Simulation summary

formula, space group, method, remark, result
MnInZrF7, Cmcm, r2SCAN+U, -, E above hull 12 meV atom⁻¹; ρ_calc 4.32 g/cc
FeP2O7, P-1, r2SCAN+U, -, E above hull 120 meV atom⁻¹; ρ_calc 2.96 g/cc
Mn2ThO6, C2/m, r2SCAN+U, -, E above hull 72 meV atom⁻¹; ρ_calc 6.60 g/cc; heat of formation with spin-orbit effects included -2.607 eV/atom
CoGa2F9, C2/m, r2SCAN+U, -, E above hull 37 meV atom⁻¹; ρ_calc 3.80 g/cc
Rb2SnI2Cl2, I4/mmm, r2SCAN+rVV10, -, E above hull 32 meV atom⁻¹; atomization energy per atom 3.05 eV/atom; ρ_calc 3.72 g/cc; heat of formation with spin-orbit effects included -1.517 eV/atom
Rb3Bi2InS6, C2/m, r2SCAN+rVV10, -, E above hull 26 meV atom⁻¹; atomization energy per atom 3.38 eV/atom; ρ_calc 4.98 g/cc; heat of formation with spin-orbit effects included -0.930 eV/atom
Ag6PbCl8, R-3, r2SCAN, -, E above hull 31 meV atom⁻¹; atomization energy per atom 2.79 eV/atom; ρ_calc 5.25 g/cc; heat of formation with spin-orbit effects included -0.738 eV/atom
Tl2AgGdI6, P-3, r2SCAN+rVV10, -, E above hull 28 meV atom⁻¹; atomization energy per atom 3.05 eV/atom; ρ_calc 5.93 g/cc; heat of formation with spin-orbit effects included -0.919 eV/atom
K2UTiS6, Cm, r2SCAN, -, E above hull 93 meV atom⁻¹; atomization energy per atom 4.40 eV/atom; ρ_calc 3.80 g/cc; heat of formation with spin-orbit effects included -1.454 eV/atom
Bi4Po2O9Br2, P4mm, r2SCAN+rVV10, -, E above hull 27 meV atom⁻¹; atomization energy per atom 3.82 eV/atom; ρ_calc 8.93 g/cc; heat of formation with spin-orbit effects included -1.069 eV/atom
K3Hg2Cl7, I4/mmm, r2SCAN+rVV10, -, E above hull 62 meV atom⁻¹; atomization energy per atom 2.66 eV/atom; ρ_calc 3.62 g/cc; heat of formation with spin-orbit effects included -1.531 eV/atom
RbLiZrS3, Cmcm, r2SCAN, -, E above hull 0.0 meV atom⁻¹; atomization energy per atom 4.55 eV/atom; ρ_calc 3.34 g/cc
LaNb7O19, P321, r2SCAN, -, E above hull 0.0 meV atom⁻¹; atomization energy per atom 6.82 eV/atom; ρ_calc 5.33 g/cc
Y3MgAlS7, P6_3, r2SCAN, -, E above hull 18 meV atom⁻¹; atomization energy per atom 5.23 eV/atom; ρ_calc 3.59 g/cc
EuGa3(BO3)4, C2, r2SCAN, -, E above hull 7 meV atom⁻¹; atomization energy per atom 5.98 eV/atom; ρ_calc 5.11 g/cc
CuCrHfS4, P2/m, r2SCAN, -, E above hull 88 meV atom⁻¹; atomization energy per atom 4.82 eV/atom; ρ_calc 5.33 g/cc; heat of formation with spin-orbit effects included -1.164 eV/atom
Rb4NaH5, R-3m, r2SCAN, -, E above hull 39 meV atom⁻¹; atomization energy per atom 1.80 eV/atom; ρ_calc 2.55 g/cc
scheelite-type SmVO4, -, r2SCAN, 4f levels left out, E above hull 21 meV atom⁻¹; ρ_calc 5.91 g/cc
Cs4CdBi2, R-3m, r2SCAN+rVV10, -, E above hull 0.0 meV atom⁻¹; atomization energy per atom 1.87 eV/atom; ρ_calc 4.47 g/cc; heat of formation with spin-orbit effects included -0.510 eV/atom
Ca4GeS5, I4, r2SCAN, -, E above hull 54 meV atom⁻¹; atomization energy per atom 4.68 eV/atom; ρ_calc 2.86 g/cc
BaCaGa, C2/m, r2SCAN, -, E above hull 43 meV atom⁻¹; atomization energy per atom 2.65 eV/atom; ρ_calc 3.79 g/cc
CsSbPoO6, Imma, r2SCAN, -, E above hull 26 meV atom⁻¹; atomization energy per atom 3.79 eV/atom; ρ_calc 6.40 g/cc; heat of formation with spin-orbit effects included -1.209 eV/atom
KNa2NbBr8, P-1, r2SCAN+rVV10, -, E above hull 80 meV atom⁻¹; atomization energy per atom 3.18 eV/atom; ρ_calc 3.79 g/cc
NaAmGeO4, Pnma, r2SCAN, -, E above hull 0.0 meV atom⁻¹; atomization energy per atom 5.08 eV/atom; ρ_calc 6.50 g/cc; heat of formation with spin-orbit effects included -2.448 eV/atom
Rb3LaHo2Se6, C2/m, r2SCAN+rVV10, 4f levels left out, E above hull 7 meV atom⁻¹; ρ_calc 5.35 g/cc
Ba2MgFe2B2P4O18, P1, r2SCAN+U, -, E above hull 85 meV atom⁻¹; ρ_calc 3.62 g/cc
C20H10F8N2, P2_1, r2SCAN+rVV10, -, E above hull 333 meV atom⁻¹; atomization energy per atom 5.25 eV/atom; ρ_calc 1.82 g/cc
CuNiP2O7, C2, r2SCAN+U, -, E above hull 18 meV atom⁻¹; ρ_calc 4.21 g/cc
Rb2KHTe, P4/mmm, r2SCAN+rVV10, -, E above hull 8 meV atom⁻¹; atomization energy per atom 2.35 eV/atom; ρ_calc 3.44 g/cc; heat of formation with spin-orbit effects included -0.858 eV/atom
Nd2NiMnO6, P2_1/c, r2SCAN+U, 4f levels left out, E above hull 0.0 meV atom⁻¹; ρ_calc 7.23 g/cc; M_tot (excl. 4f) 5 μB per formula unit
Ac2NiRhO6, P21/c, r2SCAN+U, -, E above hull 0.0 meV atom⁻¹; ρ_calc 9.24 g/cc; heat of formation with spin-orbit effects included -2.500 eV/atom
C24H38N8O8, P-1, r2SCAN+rVV10, -, E above hull 127 meV atom⁻¹; atomization energy per atom 4.64 eV/atom; ρ_calc 1.38 g/cc